First-principles data

1. Sr5Ca3Te8 (R-3m): r2SCAN+rVV10 E_hull 9 meV per atom, crystal binding energy relative to isolated atoms 4.26 eV/atom, ρ 4.67 g/cc, energy of formation including the spin-orbit interaction -1.980 eV/atom
2. monoclinic Bi2RuO5 (P2_1/c, No. 14): DFT (r2SCAN) crystal binding energy relative to isolated atoms 4.29 eV/atom, ρ 8.44 g/cc, energy of formation including the spin-orbit interaction -1.046 eV/atom
3. orthorhombic TiNiPd2 (Cmcm, No. 63): DFT (r2SCAN) shear elastic modulus 93 GPa, Young's modulus 242 GPa
4. rhombohedral Cs2Rb2HgSb2 (R-3m, No. 166): DFT (r2SCAN) r2SCAN band gap without spin-orbit coupling 1.24 eV
5. orthorhombic BaPt3GeP (Cmcm, No. 63): DFT (r2SCAN) Ba 5d projected DOS at the Fermi level (states/eV per Ba atom) 0.34, Pt 5d projected DOS at the Fermi level (states/eV per Pt atom) 0.19, Ge 4s projected DOS at the Fermi level (states/eV per Ge atom) 0.050, Ge 4p projected DOS at the Fermi level (states/eV per Ge atom) 0.36, P 3p projected DOS at the Fermi level (states/eV per P atom) 0.32
6. orthorhombic Hf2CuSi4 (Cmcm, No. 63): DFT (r2SCAN) volume-specific absorption cross-section σ_abs/V of a small sphere in H₂O (400–700 nm) 11 μm²/μm³, volume-specific absorption cross-section σ_abs/V of a small sphere in H₂O (700–1350 nm) 4.2 μm²/μm³
7. Rb2MgPaSe4 (P2/m): r2SCAN+rVV10 shifted to the HSE06 gap computed offset of the absorption onset above the band gap 0.43 eV, direct absorption onset at α = 10 μm⁻¹ 4.45 eV, α_dir(589 nm) 0.073 per μm, theoretical maximum power conversion efficiency of a 0.5 μm thick solar cell from direct absorption 10.7 %
8. orthorhombic Cs3Na2SnP3 (Cmce, No. 64): r2SCAN+rVV10 and r2SCAN frequency of the most intense IR-active phonon 213 1/cm, infrared intensity IIR of the strongest IR-active phonon 629 km/mol, total intensity of the IR-active modes 2421 km/mol, highest infrared-active longitudinal optical mode frequency 313 1/cm
9. VWSe3Te (P3m1): r2SCAN+D3(BJ) lowest zone-centre optic mode frequency (negative when imaginary) 22.55 1/cm
10. tetragonal Sc8CuC4 (I4/m, No. 87): DFT (r2SCAN) Sc 3d projected DOS at the Fermi level (states/eV per Sc atom) 0.66, Cu 3d projected DOS at the Fermi level (states/eV per Cu atom) 0.070, C 2p projected DOS at the Fermi level (states/eV per C atom) 0.047
11. tetragonal Rb2MnF5Br (I4mm, No. 107): DFT (r2SCAN) lowest zone-centre optic mode frequency (negative when imaginary) 22.68 1/cm
12. NiPt3Cu4 (Immm): DFT (r2SCAN) shear elastic modulus 68.8 GPa, Young's modulus 185 GPa, negative ratio of transverse to axial strain 0.35, ρ 14.4 g/cc, inverse volume compressibility 199 GPa, elastic anisotropy (universal index) 1.0